DFT results

SevenNet-l3i5 (machine-learned potential) gives LaY4Ta2O12 (Cm, monoclinic) a unit cell volume (Z = 2) of 538.3 Å³.

HSE06 gives Ta3O6N (Cm) a unit cell volume (Z = 6) of 822.0 Å³.

PBEsol predicts that Nb2Ta4Mo3 (P-3m1, trigonal) has a unit cell volume (9 atoms) of 150.2 Å³.

HSE06 predicts that NbCr2InB4 (Pmmm) has a unit cell volume of 80.47 Å³ and a number of atoms in the cell of 8.

r2SCAN predicts that Hf4NbN4 (I4/m, tetragonal) has a unit cell volume of 226.2 Å³ and a number of formula units Z of 2.

OFR2 predicts that Al3InP2Sb2 (Cm) has a unit cell volume (16 atoms) of 409.0 Å³.

PBE predicts that La2FeScO6 (R-3, rhombohedral) has a unit cell volume (hexagonal axes, Z = 3) of 376.6 Å³.

r2SCAN+rVV10 predicts that calcite-type indium orthoborate (R-3c, rhombohedral) has a unit cell volume (hexagonal axes, 30 atoms) of 312.1 Å³.

AM05 predicts that PrLuSe3 (Cmcm) has a unit cell volume of 511.8 Å³ and a number of atoms in the cell of 20.

r2SCAN gives Ba6Ca5 (Immm, orthorhombic) a unit cell volume of 1249 Å³ and a number of atoms in the cell of 22.

SevenNet-0 (machine-learned potential) gives SrMg2F6 (P-31m, trigonal) a unit cell volume of 127.6 Å³ and a number of formula units Z of 1.

PBE gives NbMo (Pm-3m, cubic) a unit cell volume of 33.69 Å³ and a number of formula units Z of 1.

revPBE gives rock-salt scandium mononitride a unit cell volume of 93.36 Å³ and a number of formula units Z of 4.

r2SCAN+U+rVV10 gives Tl2BaMnBr6 (P21/c) a unit cell volume of 667.6 Å³, a number of formula units Z of 2 and a volume per atom of 33.38 Å³.

GFN1-xTB (tight binding) gives Co3IrSi8 (Cmmm) a unit cell volume of 345.0 Å³, a number of atoms in the cell of 24 and a volume per atom of 14.37 Å³.

mBEEF predicts that CdRh2Al (Fm-3m) has a unit cell volume (16 atoms) of 234.2 Å³.

r2SCAN predicts that YHfNO2 (I212121, orthorhombic) has a unit cell volume of 261.5 Å³, a number of atoms in the cell of 20 and a volume per atom of 13.07 Å³.

PBEsol gives NaNbS3 (R3c, rhombohedral) a unit cell volume (hexagonal axes, 30 atoms) of 630.0 Å³.

r2SCAN+SOC predicts that In2Al2P3Sb (R3m, rhombohedral) has a unit cell volume (hexagonal axes) of 604.7 Å³ and a number of formula units Z of 3.

SevenNet-l3i5 (machine-learned potential) predicts that Hf3ZrO8 (C2/c, monoclinic) has a unit cell volume of 547.0 Å³, a number of formula units Z of 4 and a volume per atom of 11.40 Å³.

PBE predicts that HfTiS4 (Pc, monoclinic) has a unit cell volume (12 atoms) of 224.6 Å³.

r2SCAN predicts that V5B2HSe (I4/mcm, tetragonal) has a unit cell volume of 364.0 Å³ and a number of formula units Z of 4.

rev-vdW-DF2 gives carbon dioxide (P42/mnm, tetragonal) a unit cell volume of 85.45 Å³, a number of formula units Z of 2 and a volume per atom of 14.24 Å³.

r2SCANh predicts that Rb2HgH4 (Pnma, orthorhombic) has a unit cell volume (Z = 4) of 570.4 Å³ and a volume per atom of 20.37 Å³.